Pnnm PtGe2(110) on P-43m Cu3VS4(110) by r2SCAN+rVV10 → shortest interatomic distance across the interface 2.42 Å, interfacial dipole shift 0.44 eV
Sr2ZnN2 (001) [I4/mmm]/Si (100) [Fd-3m], coincidence cell 2 by r2SCAN+rVV10 → shortest interatomic distance across the interface 1.70 Å, interfacial dipole shift -3.03 eV
Co (100) [Fm-3m]/AlGaAs2 (001) [P-4m2] [zincblende (100)] by r2SCAN+rVV10 → shortest interatomic distance across the interface 2.36 Å, interfacial dipole shift -0.231 eV
Zr (10-11) [P63/mmc]/LaLuO3 (100) [Pnma] by r2SCAN+rVV10 → shortest interatomic distance across the interface 2.18 Å, interfacial dipole shift 1.78 eV
TiO2 (101) [I41/amd]/Si (111) [Fd-3m], coincidence cell 2 by r2SCAN+rVV10 → shortest interatomic distance across the interface 1.69 Å
Fm-3m TaN(100) on P-3m1 BaMg2As2(10-11) by r2SCAN+rVV10 → shortest interatomic distance across the interface 2.16 Å, interfacial dipole shift 0.46 eV
TiN (100) [Fm-3m]/ScPdSb (100) [F-43m] by r2SCAN+rVV10 → shortest interatomic distance across the interface 2.11 Å, interfacial dipole shift -1.07 eV
Pm-3m AuZn(110) on R-3m Bi2Te3(0001), fit 2 by r2SCAN+rVV10 → shortest interatomic distance across the interface 2.93 Å, interfacial dipole shift 0.405 eV
CuI (100) [F-43m]/MgSiAs2 (001) [I-42d], coincidence cell 2 by r2SCAN+rVV10 → shortest interatomic distance across the interface 2.30 Å
Fm-3m NdS(100) on P42/mnm SnO2(110) by r2SCAN+rVV10 → shortest interatomic distance across the interface 2.18 Å, interfacial dipole shift -3.50 eV
LaZn5 (10-10) [P6/mmm]/CdS (10-10) [P63mc] by r2SCAN+rVV10 → shortest interatomic distance across the interface 2.64 Å, interfacial dipole shift -1.41 eV
MoSi2 (001) [I4/mmm]/Cu2GeS3 (010) [Cc] by r2SCAN+rVV10 → shortest interatomic distance across the interface 2.20 Å, interfacial dipole shift -0.321 eV
ScAl3 (100) [Pm-3m]/LaOBr (001) [P4/nmm] by r2SCAN+rVV10 → shortest interatomic distance across the interface 2.76 Å, interfacial dipole shift 0.38 eV
Ru (0001) [P63/mmc]/YAlO3 (110) [Pnma] by r2SCAN+rVV10 → shortest interatomic distance across the interface 2.11 Å, interfacial dipole shift 1.41 eV
LaCu2 (10-11) [P6/mmm]/GaN (10-10) [P63mc] by r2SCAN+rVV10 → shortest interatomic distance across the interface 2.30 Å, interfacial dipole shift -1.74 eV
TaN (11-20) [P-62m]/AlSb (100) [F-43m] by r2SCAN+rVV10 → shortest interatomic distance across the interface 1.89 Å
Cr2AlC (0001) [P63/mmc]/La3TaO7 (110) [Cmcm] by r2SCAN+rVV10 → shortest interatomic distance across the interface 2.02 Å, interfacial dipole shift 1.78 eV
Sn (100) [I41/amd]/Ba2ZnAs2 (110) [Ibam], coincidence cell 2 by r2SCAN+rVV10 → shortest interatomic distance across the interface 2.73 Å, interfacial dipole shift 1.90 eV
HfB2 (0001) [P6/mmm]/Bi2Se3 (0001) [R-3m] by r2SCAN+rVV10 → shortest interatomic distance across the interface 2.59 Å, interfacial dipole shift -0.38 eV
Fe (100) [Im-3m]/Ba2MgWO6 (100) [Fm-3m] by r2SCAN+rVV10 → shortest interatomic distance across the interface 1.91 Å, interfacial dipole shift -0.486 eV
Fm-3m Ir(111) on I41md NbAs(001), fit 3 by r2SCAN+rVV10 → shortest interatomic distance across the interface 2.56 Å
ZrN (100) [Fm-3m]/CaTe (100) [Fm-3m] by r2SCAN+rVV10 → shortest interatomic distance across the interface 3.21 Å, interfacial dipole shift -0.596 eV
Pd13Te3 (100) [Fd-3m]/PbSe (100) [Fm-3m] by r2SCAN+rVV10 → shortest interatomic distance across the interface 2.53 Å
Al (110) [Fm-3m]/CuGaTe2 (110) [I-42d] by r2SCAN+rVV10 → shortest interatomic distance across the interface 2.43 Å, interfacial dipole shift -0.382 eV
Ti5Al2C3 (0001) [R-3m]/AlSb (110) [F-43m] by r2SCAN+rVV10 → shortest interatomic distance across the interface 2.65 Å, interfacial dipole shift 0.41 eV
R-3m Sb(01-15) on Cc Ga2Se3(010) by r2SCAN+rVV10 → shortest interatomic distance across the interface 2.76 Å, interfacial dipole shift -0.77 eV
Pnma HfSi(210) on I4/mmm Ca4P2O(001) by r2SCAN+rVV10 → shortest interatomic distance across the interface 2.56 Å, interfacial dipole shift 1.71 eV
Mo (100) [Im-3m]/Lu2O3 (100) [Ia-3] by r2SCAN+rVV10 → shortest interatomic distance across the interface 1.97 Å, interfacial dipole shift 2.34 eV
Au (110) [Fm-3m]/MgAl2O4 (110) [Fd-3m] by r2SCAN+rVV10 → shortest interatomic distance across the interface 2.21 Å, interfacial dipole shift 0.354 eV
Ni (110) [Fm-3m]/InAs (110) [F-43m] by r2SCAN+rVV10 → shortest interatomic distance across the interface 2.35 Å, interfacial dipole shift -0.03 eV
VN (100) [Fm-3m]/Ba3In2O6 (001) [I4/mmm] by r2SCAN+rVV10 → shortest interatomic distance across the interface 1.88 Å, interfacial dipole shift 1.31 eV
Pd5B2 (100) [C2/c]/LaTaO4 (001) [P21/c] by r2SCAN+rVV10 → shortest interatomic distance across the interface 2.09 Å, interfacial dipole shift 0.95 eV